Calculated properties

Hf2Pd3Hg [No. 99] | DFT-r2SCAN | optical reflectivity R at 450 nm: 45 % | optical reflectivity R at 550 nm: 42 % | optical reflectivity R at 633 nm: 41 % | optical reflectivity R at 650 nm: 41 %
YbPo [No. 225], mobile holes (h⁺) | HSE06 + SOC | (PF/τ)_max (900 K): 14 ×10¹⁰ W/(m K² s)